Calculated properties

We ran a test of r2SCAN's magnetic order (no splitting calculated) on Ba2Co2O5 [I41/amd, no. 141] (remark: not an altermagnet) and found that its average altermagnetic spin splitting (HSE06) is 0.000 eV.